DFT results

compound & space group & system & method & remark & result \\
\hline
C5H4CoNO3P & P21/c & - & r²SCAN+rVV10 & - & C$_{44}$ 17.2 GPa; C$_{55}$ 14.1 GPa; C$_{66}$ 17.2 GPa; C$_{15}$ -10.4 GPa; C$_{25}$ -5.4 GPa; C$_{35}$ -2.7 GPa \\
triclinic Ge$_{2}$B$_{2}$O$_{5}$ & P1, No. 1 & - & r²SCAN shifted to the HSE06 gap & - & energy at which direct absorption first reaches 1 per micrometre 4.50 eV; calculated absorption edge offset above E$_{g}$ 0.15 eV; energy at which direct absorption first reaches 10 per micrometre 4.95 eV; direct-transition absorption coefficient α(589 nm) 0.00 per μm; ideal solar cell efficiency for a 0.5 μm thick absorber with direct absorption only 0.0 % \\
Mg3Pd4Sb & R-3m & - & r²SCAN & - & N(E$_{F}$) including spin-orbit coupling 0.26 per eV per atom \\
LiCu8 & I4/mmm & - & HSE & - & ΔH$_{f}$ -0.01 eV atom⁻¹ \\
AgInTeSe & I212121 & electrons & r²SCAN+SOC & The undoped crystal's own electrons and holes change the coefficient by 10 μV/K or more up to 10¹⁸ per cm³ at 900 K, and the second set's often at heavier doping and lower temperature too. Those values hang on the gap, and on giving electrons and holes the same relaxation time. r2SCAN usually makes a gap too narrow. HSE06 gives these bands a gap of 0.81 eV & largest ratio of power factor to scattering time at 300 K 0.90 ×10¹⁰ W/(m K² s); largest ratio of power factor to scattering time at 600 K 2.6 ×10¹⁰ W/(m K² s); largest ratio of power factor to scattering time at 900 K 4.9 ×10¹⁰ W/(m K² s) \\
tetragonal Ni$_{2}$KSe$_{2}$ & I4/mmm, No. 139 & - & PBEsol+DMFT & - & largest screened d-shell local moment in the paramagnetic phase 0.255 μ_B; largest instantaneous d-electron local moment 1.053 μ_B; quasiparticle mass enhancement 1.735 \\
C18H10Ca2CuO14 & P-1 & - & r²SCAN+rVV10 and HSE06 & - & ε$_{s}$ 6.5 \\
monoclinic TiPu$_{2}$K$_{2}$S$_{6}$ & C2/m, No. 12 & - & r²SCAN+rVV10 & - & total magnetic moment per atom 0.91 μ_B/atom \\
tetragonal Sc$_{2}$Ba$_{3}$O$_{5}$F$_{2}$ & I4/mmm, No. 139 & - & r²SCAN & - & maximum phonon frequency 747 1/cm; highest longitudinal-optic mode frequency at the Brillouin zone centre 747 1/cm; first moment of the normalized phonon density of states 259 1/cm; T$_{D}$ derived from the average phonon frequency 497 K; largest phonon band gap 26 1/cm; ZPE 48.2 meV/atom \\
monoclinic Ga$_{5}$P$_{3}$As$_{2}$ & C2, No. 5 & - & r²SCAN & - & cell length a 12.37 angstrom; b 5.537 angstrom; c-axis lattice parameter 8.750 angstrom; mass per unit volume 4.632 g cm⁻³; mean nearest-neighbor separation 2.379 angstrom; lattice parameter β (conventional cell) 135.0 degrees \\
inverse perovskite Sr$_{3}$SbN & - & - & r²SCAN+rVV10 & - & ΔH$_{f}$ -1.17 eV atom⁻¹ \\
rhombohedral WBSe & R$\bar{3}$m, No. 166 & - & r²SCAN+rVV10 & - & mass per unit volume 10.56 g cm⁻³; energy relative to competing phases 168 meV/atom; atomization energy per atom 6.12 eV atom⁻¹; DOS at E$_{F}$ 0.29 per eV per atom \\
orthorhombic N$_{2}$H$_{8}$CrF$_{5}$ & Pnma, No. 62 & - & r²SCAN+U+rVV10 & - & total magnetic moment per atom 0.19 μ_B/atom \\
BaIn2Bi & Cmcm & - & Meep, on r²SCAN+rVV10 & - & extinction ratio of the wire grid at 193 nm 5.5 dB; wire-grid transmittance T at λ = 193 nm 25 % \\
tetragonal Y$_{2}$VO$_{8}$P & I$\bar{4}$m2, No. 119 & - & r²SCAN & - & minimum P–O interatomic distance 1.55 angstrom; minimum V–O interatomic distance 1.70 angstrom; minimum Y–O interatomic distance 2.26 angstrom \\
orthorhombic InZnGeN$_{3}$ & C222$_{1}$, No. 20 & - & r²SCAN+rVV10 & - & shear modulus μ 80 GPa; elastic modulus 207 GPa \\